Computed values

At the r2SCAN+rVV10 level, Au substituting for Pt in Ca2Pt3Sn (R-3m) (1 in 12) shows a ΔE$_{sub}$ of 0.69 eV.

According to r2SCAN+rVV10, SrCaRhSi (R3m) has a width of the hyperbolic frequency range of 0.07 eV and an average interband ε₂ between 800 and 2500 nm of 16.

At the r2SCAN+rVV10 level, Im-3m Li(110) on Im-3m Cr(110) shows a work of separation W$_{sep}$ of 2.37 J/m², a shortest nearest-neighbour distance across the interface of 2.78 Å and a ΔΦ (Li relative to Cr) of -1.43 eV.

According to r²SCAN, InPS₂Se₂ (C2, No. 5) has a n for E ∥ (θ = 57° from z, φ = 0° from x) of 2.400, a n for E ∥ (θ = 33° from z, φ = 180° from x) of 2.443 and an index of refraction for b-polarized light of 2.473.